Simulation summary

According to r²SCAN+rVV10, K₃Ho₂ErSe₆ (space group C2/m) (remark: 4f levels left out) has a calculated band gap of 2.26 eV. At the HSE06 level, a (010)-oriented Ca<sub>2</sub>YGaTe<sub>5</sub> surface (space group Cmc2<sub>1</sub>) (Te-terminated, with Te beneath, from the bulk band edges) shows a surface electron affinity of 4.63 eV.